First-principles data

When szomolnokite (FeSO4·H2O) (space group C2/c) is calculated with PBE+U, the unit cell volume is 388.8 Å³ and the number of atoms in the cell is 36.
We ran DFT-LDA on CoSn (space group Pm-3m) and found that its unit cell volume is 29.07 Å³ and its number of atoms in the cell is 2.
When boron nitride (BN) (space group P-6m2) is calculated with r2SCAN+rVV10, the volume of the conventional unit cell is 34.96 Å³ and the number of formula units Z is 2.
We ran r2SCAN+rVV10 on Na3AgGeTe4 (space group P-43n) and found that its unit cell volume (72 atoms) is 2176 Å³ and its volume per atom is 30.22 Å³.
We ran optB88-vdW on Zr2TiSn (space group P4/mmm) and found that its volume of the conventional unit cell is 82.97 Å³ and its number of atoms in the cell is 4.
We ran GGA-PBEsol on Ga6AsN5 (space group P31m) and found that its unit cell volume (12 atoms) is 154.0 Å³ and its volume per atom is 12.83 Å³.
When MoSi2-type Zr2Cu is calculated with r2SCAN+rVV10, the cell volume V is 114.7 Å³ and the number of formula units Z is 2.
When AuGe2SiAs3 (space group R3m) is calculated with r2SCAN+rVV10, the volume of the conventional unit cell (hexagonal axes, Z = 3) is 470.4 Å³.
We ran GGA-PBE on HfZrSiGeO8 (space group I-4) and found that its conventional cell volume is 248.8 Å³ and its number of formula units Z is 2.
When rhombohedral LaFeO3 (space group R-3c) is calculated with PET-OMat-S (machine-learned potential), the unit cell volume (hexagonal axes) is 375.3 Å³ and the number of atoms in the cell is 30.
When neighborite (sodium magnesium fluoride) is calculated with r²SCAN, the unit cell volume is 222.4 Å³ and the number of atoms in the cell is 20.
When SnGeCl4 (space group Amm2) is calculated with r2SCAN+rVV10, the volume of the conventional unit cell is 406.7 Å³ and the number of formula units Z is 2.
We ran r²SCAN on RhIr2Pt (space group P4mm) and found that its unit-cell volume is 57.44 Å³, its number of formula units Z is 1 and its volume per atom is 14.36 Å³.
When skutterudite iridium triantimonide is calculated with GGA-PBEsol, the unit cell volume is 798.7 Å³, the number of formula units Z is 8 and the volume per atom is 24.96 Å³.
We ran PET-OMAD-S (machine-learned potential) on In4SbAs3 (space group Pm-3m) and found that its unit cell volume is 191.6 Å³ and its number of formula units Z is 1.
We ran GGA-PBEsol on Y2CoCu (space group P4/mmm) (remark: not the ground state) and found that its cell volume is 76.06 Å³ and its number of formula units Z is 1.
When Co3Sn2S2 (space group R-3m) is calculated with r2SCAN+D4, the unit cell volume (hexagonal axes, Z = 3) is 320.0 Å³.
We ran SevenNet-0 (machine-learned potential) on Pb2ZrSnO6 (space group P4/mmm) and found that its unit cell volume is 144.8 Å³ and its number of formula units Z is 1.
We ran HSE on ordered Ba0.75Ca0.25O (space group Cmmm) and found that its cell volume (16 atoms) is 309.3 Å³.
We ran r2SCAN+U on spinel ZnFeCrO4 (space group Imma) and found that its unit cell volume (Z = 4) is 295.1 Å³.
When Gd3RbNa2S6 (space group C2/m) is calculated with SevenNet-0 (machine-learned potential), the volume of the unit cell is 614.4 Å³, the number of formula units Z is 2 and the volume per atom is 25.60 Å³.
We ran HSE on Zr3Mn2Pd (space group P4/mmm) and found that its volume of the unit cell (Z = 1) is 101.3 Å³.
When Mn4Fe3RuNi4Ga4 (space group P-43m) is calculated with DFT-LDA, the volume of the unit cell is 180.2 Å³, the number of formula units Z is 1 and the volume per atom is 11.27 Å³.
We ran PET-OMAD-S (machine-learned potential) on 4H-Ge (space group P63/mmc) and found that its conventional cell volume is 182.3 Å³ and its number of atoms in the cell is 8.